NiSi2 in contact with Cd2SeTe(001) | r2SCAN | specific interface energy γ_i 0.972 J m⁻²
WC on Cd2SeTe(001) | r2SCAN | specific interface energy γ_i 2.66 J m⁻²
TiNi on ZnS(110) | r2SCAN | specific interface energy γ_i -0.02 J m⁻²
VNi2Ga in contact with H-terminated diamond(111) | r2SCAN | specific interface energy γ_i 0.04 J m⁻²
NiAl in contact with CdSe(0001) | r2SCAN | specific interface energy γ_i 1.08 J m⁻²
Mo in contact with GaN(000-1) | r2SCAN | specific interface energy γ_i 1.74 J m⁻²
Mo on AlP(001) | r2SCAN | specific interface energy γ_i 1.51 J m⁻²
LaIr2 on 4H-SiC(0001) | r2SCAN | specific interface energy γ_i 1.15 J m⁻²
Ti2Pd on diamond(110) | r2SCAN | specific interface energy γ_i 2.28 J m⁻²
W in contact with Cd2SeTe(110) | r2SCAN | specific interface energy γ_i 2.01 J m⁻²
PdSi in contact with CdTe(001) | r2SCAN | specific interface energy γ_i 0.69 J m⁻²
LaGa2 in contact with 6H-SiC(0001) | r2SCAN | specific interface energy γ_i 1.83 J m⁻²
AgZn on 4H-SiC(000-1) | r2SCAN | specific interface energy γ_i 1.80 J m⁻²
YNi on Ge(001) | r2SCAN | specific interface energy γ_i -1.19 J m⁻²
Mg2Cu on InP(001) | r2SCAN | specific interface energy γ_i -0.07 J m⁻²
Er3Si5 on Si(110), with segregated Pt | r2SCAN | specific interface energy γ_i -0.23 J m⁻²